First-principles data

At the r2SCAN+rVV10 level, RbInBr3 (R-3) shows a formation energy of -1.4 eV per atom.
At the DFT (r2SCAN) level, Li4MgNiSn2 (Pmm2) shows a formation energy of -0.3 eV per atom.